Calculated properties

We ran DFT (r2SCAN) on K2Ni2NpS4 (space group C2/m) and found that its me*[010] is 1.8 mₑ, its electron effective mass at 10° from the normal to the bc plane is 3.6 mₑ and its effective electron mass at 10° to the c direction is 11 mₑ.
We ran DFT (r2SCAN) on LiRhIn2 (space group Fm-3m) and found that its elastic constant C11 is 128 GPa, its elastic constant C12 is 91.4 GPa and its elastic constant C44 is 70.6 GPa.
When YInGaSn (space group Pmmm) is calculated with DFT (r2SCAN), the width of the energy range where the principal components of Re ε differ in sign is 0.00 eV and the avg. Im ε_inter for λ from 800 to 2500 nm is 50.
When Sn2S3(001)/Ca2PI(0001) is calculated with r2SCAN+rVV10, the work of separation is 0.15 J m⁻², the shortest interatomic distance across the interface is 3.41 Å and the dipole-induced potential shift at the interface is 0.32 eV.
When VOs (space group Pm-3m) is calculated with DFT (r2SCAN), the bulk modulus B0 is 296 GPa.
We ran DFT (r2SCAN) on TbRe2 (space group P63/mmc) and found that its first-neighbor distance r(Re–Re) is 2.64 Å and its Tb–Re nearest-neighbor distance is 3.14 Å.
We ran DFT (r2SCAN) on YThCo4B4 (space group P4/mmm) and found that its bulk modulus B0 is 166 GPa.
We ran DFT (r2SCAN) on MgCu5 (space group P-62m) and found that its ωp is 8.06 eV, its RMS Fermi velocity is 10.5 ×10⁵ m/s, its resistivity–mean free path product (ρλ) is 8.09 ×10⁻¹⁶ Ω m², its lowest plasma frequency ωp is 7.56 eV, its max. plasma freq. is 8.98 eV and its ρλ product along the best axis is 6.77 ×10⁻¹⁶ Ω m².
We ran DFT (r2SCAN) on Ac2BiHO (space group I-4m2) and found that its Ac 6d electron count per atom (filled states) is 1.6, its band center ε_6d − EF of occupied Ac states is -3.29 eV, its Ac 5f electron count per atom (filled states) is 0.4, its band center ε_5f − EF of occupied Ac states is -3.06 eV, its Bi 6s electron count per atom (filled states) is 1.6 and its band center ε_6s − EF of occupied Bi states is -10.07 eV.
We ran r2SCAN+rVV10 with HSE06 band edges on the point defect Ag(As) in K2AgAs3Se6 (space group P21/c) (site multiplicity 4, Wyckoff letter e, coordinates 0.28 0.09 0.66) and found that its zero-phonon line for hole capture in charge state -2 is 1.08 eV, its relaxation energy E_rel (hole capture, initial charge -2) is 0.20 eV, its average phonon energy ⟨ħω⟩ for hole trapping at a defect of charge -2 is 16 meV, its lower bound on the Huang–Rhys factor S for hole capture in charge state -2 is 12.4, its classical activation barrier to radiationless hole capture at a centre of charge -2 is 0.98 eV and its emission peak energy for radiative hole capture in charge state -2 is 0.88 eV.
We ran r2SCAN + SOC on Sr10Al2ClF25 (space group Fd-3m) and found that its electronic band gap at the r2SCAN+SOC level is 7.38 eV.
When an Y2In/6H-SiC(0001) Schottky junction is calculated with DFT (r2SCAN), the interfacial energy γ is 1.58 J m⁻².